DFT results

When MnS2 (manganese disulphide) (space group No. 227) is calculated with r²SCAN, the unit cell volume (Z = 16) is 890.9 Å³.